First-principles data

Q: What does DFT-r2SCAN give for ZrTiSe4 (Pmmn)?
A: The cell volume is 320.2 Å³ and the number of formula units Z is 2.

Q: What does DFT-HSE06 give for fluorite-type SnO$_{2}$?
A: The unit-cell volume (Z = 4) is 128.6 Å³.